DFT results

- tetragonal Sn3ZnAu4Sr2 (space group P-4m2): r²SCAN ρλ along the worst axis 23.3 ×10⁻¹⁶ Ω m²
- Y4AuTe3 (space group Cmmm): r2SCAN+rVV10 ρλ along the worst axis 35.3 ×10⁻¹⁶ Ω m²
- Ba3Zn4Si2 (space group C2/m): r²SCAN ρλ along the worst axis 69.0 ×10⁻¹⁶ Ω m², spin polarization P of the electric current -4 %
- tetragonal Co5B2P (space group I4/mcm): r²SCAN ρλ along the worst axis 22.3 ×10⁻¹⁶ Ω m², spin polarization P of the electric current 83 %
- tetragonal MgLa8 (space group I4/mmm): r²SCAN ρλ along the worst axis 19.6 ×10⁻¹⁶ Ω m²
- orthorhombic IrRh2Fe (space group Cmmm): r²SCAN ρλ along the worst axis 8.99 ×10⁻¹⁶ Ω m²
- orthorhombic Rh4Mg9Sc11 (space group Cmmm): r²SCAN ρλ along the worst axis 27.9 ×10⁻¹⁶ Ω m², spin polarization P of the electric current -6 %
- tetragonal Zn8Au5Pd (space group I-4): r²SCAN ρλ along the worst axis 13.3 ×10⁻¹⁶ Ω m²
- monoclinic Ag2LaBa (space group P21/m): r²SCAN ρλ along the worst axis 29.0 ×10⁻¹⁶ Ω m²
- monoclinic RuMgLa (space group C2/m): r²SCAN ρλ along the worst axis 37.3 ×10⁻¹⁶ Ω m²
- Ca3Au4In (space group R-3m): r²SCAN ρλ along the worst axis 20.7 ×10⁻¹⁶ Ω m²
- trigonal Ga2Pt2YSr (space group P-3m1): r²SCAN ρλ along the worst axis 30.1 ×10⁻¹⁶ Ω m²